[r2SCAN meta-GGA] CrMoIr8 (space group P4/m): cell volume (10 atoms) = 141.8 Å³, volume per atom = 14.18 Å³
[PET-MAD-S 1.6 (machine-learned potential)] Rh3Ga (space group P63/mmc): cell volume = 110.1 Å³, number of formula units Z = 2
[r2SCAN meta-GGA] BaB2S4 (space group No. 9): cell volume = 606.2 Å³, number of atoms in the cell = 28
[SCAN+rVV10] LiAgHgBr4 (space group No. 82): cell volume = 408.0 Å³, number of atoms in the cell = 14, volume per atom = 29.14 Å³
[DFT (PBEsol)] Cs2TiClBr5 (space group No. 107): cell volume (18 atoms) = 588.2 Å³
[r2SCAN meta-GGA] YWB4 (space group Immm): cell volume (Z = 2) = 120.4 Å³
[TM] Cu2PtAl3 (space group No. 65): cell volume = 160.6 Å³, number of atoms in the cell = 12
[DFT (PBE)] Ga2TaNbN4 (space group No. 187): cell volume = 81.87 Å³, number of atoms in the cell = 8, volume per atom = 10.23 Å³
[SG4] ScSi2TaO8 (space group No. 119): cell volume (24 atoms) = 248.8 Å³
[DFT-LDA] Sr4As2HBr (space group No. 166): cell volume (hexagonal axes) = 659.0 Å³, number of atoms in the cell = 24, volume per atom = 27.46 Å³
[r2SCAN meta-GGA] BiCuS (space group P1): cell volume (Z = 2) = 143.4 Å³, volume per atom = 23.90 Å³
[TM] Ti2TaMo3 (space group No. 99): cell volume = 96.67 Å³, number of atoms in the cell = 6, volume per atom = 16.11 Å³
[r²SCAN+rVV10] cesium tetrafluoroaurate (space group No. 71): cell volume = 431.5 Å³, number of formula units Z = 4
[HSE06 hybrid DFT] GaGePN4 (space group No. 146): cell volume (hexagonal axes) = 1440 Å³, number of formula units Z = 18, volume per atom = 11.43 Å³
[DFT (PBEsol)] NiZnAl10Ge2 (space group No. 107): cell volume = 443.0 Å³, number of atoms in the cell = 28
[r²SCAN+D4] Rb4AuI3 (space group No. 65): cell volume (16 atoms) = 766.6 Å³
[r2SCAN meta-GGA] AgTi3S6 (space group P-31m): cell volume (10 atoms) = 196.1 Å³
[r²SCAN+D3(BJ)] ZrTe2O6 (space group P-3m1): cell volume = 151.9 Å³, number of formula units Z = 1, volume per atom = 16.88 Å³
[r2SCAN meta-GGA] TbMn4Al8 (space group No. 139): cell volume = 402.7 Å³, number of formula units Z = 2
[r2SCAN meta-GGA] CaZn2O3 (space group R3m): cell volume (hexagonal axes) = 229.0 Å³, number of formula units Z = 3, volume per atom = 12.72 Å³
[rev-vdW-DF2] TaW3SSe7 (space group No. 156): cell volume (12 atoms) = 247.2 Å³
[r2SCAN meta-GGA] CuTaAl6 (space group No. 123): cell volume (Z = 1) = 121.8 Å³
[HSE06 hybrid DFT] MnFeHfGa2 (space group No. 119) (remark: doubtful): cell volume = 165.9 Å³, number of formula units Z = 2
[DFT (PBEsol)] Au2Al (space group I41/amd): cell volume = 203.2 Å³, number of formula units Z = 4